1. Sc3Au9Zn2 in Immm, orthorhombic: DFT-r2SCAN absorption of a small sphere in water (400 to 700 nm) 21 μm²/μm³, absorption of a small sphere in water (700 to 1350 nm) 4.6 μm²/μm³
2. bismuth orthoniobate in I41/a, tetragonal, positive charge carriers (holes): HSE06 + SOC Seebeck coefficient at 600 K (doping 1e+18 per cm³) 736 μV/K, Seebeck coefficient at 600 K (doping 1e+19 per cm³) 538 μV/K, Seebeck coefficient at 600 K (doping 1e+20 per cm³) 341 μV/K, Seebeck coefficient at 600 K (doping 1e+21 per cm³) 150 μV/K
3. SrLa2Te4 in Imma, orthorhombic: r²SCAN+rVV10 field gradient Vzz (Sr) -1.92 ×10²¹ V/m², field gradient's asymmetry (Sr) 0.20, quadrupole coupling size (Sr) 14.2 MHz, highest NQR line (Sr) 2.36 MHz
4. MgW2CoP4 in P63/mmc, hexagonal: r²SCAN+rVV10 density 8.21 g/cm³, energy above competing phases 84 meV/atom, cohesive energy 5.19 eV/atom, states at Fermi level 0.38 per eV per atom
5. YScO2Se in P21/m, monoclinic, Y vacancy: r²SCAN with HSE06 band edges (remark: further charges may be stable) emission width at 300 K (electron capture at charge -2) 0.47 eV
6. RhCu7 in P-6m2, hexagonal, at 2.5 GPa: DFT (LDA) density of states within about 0.2 eV of the Fermi level 0.399 states/eV per atom
7. Y2InBi in Cmcm, orthorhombic: r²SCAN+rVV10 field gradient Vzz (In) -9.54 ×10²¹ V/m², field gradient's asymmetry (In) 0.57, quadrupole coupling size (In) 178 MHz, highest NQR line (In) 28.9 MHz, field gradient Vzz (Bi) -9.83 ×10²¹ V/m², field gradient's asymmetry (Bi) 0.24
8. Na2SrBr2Cl2 in C2/m: r²SCAN+rVV10 mean Bader basin volume (Na) 9.6 Å³, mean Bader basin volume (Sr) 19.3 Å³, mean Bader basin volume (Br) 43.7 Å³, mean Bader basin volume (Cl) 36.7 Å³
9. C(0001) [P63/mmc]/GaP(110) [F-43m]: r²SCAN+rVV10 with HSE06 band edges (remark: this method failed a lab check: a barrier's change between two metals on one substrate) electron barrier 1.03 eV, hole barrier 1.18 eV
10. Pd2Cu5Au2 in C2/m, monoclinic: DFT-r2SCAN mean interband ε2 from 800 to 2500 nm 21
11. cobalt sulphate in I-4, tetragonal: r²SCAN+U mean spins with what they induce (Co) 3 μB
12. Li2SiSeS2 in Cmc21, orthorhombic: DFT-r2SCAN distance to the next valence band 0.00 eV
13. Ba2LaTaO6 in C2/m: DFT-HSE06 calculated least direct gap 5.20 eV, calculated band gap with spin-orbit coupling 5.08 eV
14. SrAu2P4 in Fddd, at 600 K: DFT-r2SCAN cubic forces at classical thermal displacements percent of harmonic 26, four phonon percent of heat carrying phonons scattering 19, tunnelling percent of conductivity 19
15. Y4IrTe in Pnma: DFT-r2SCAN energy of formation -0.92 eV per atom
16. VBSeS3 in C2/m: r²SCAN+rVV10 energy of formation -0.65 eV per atom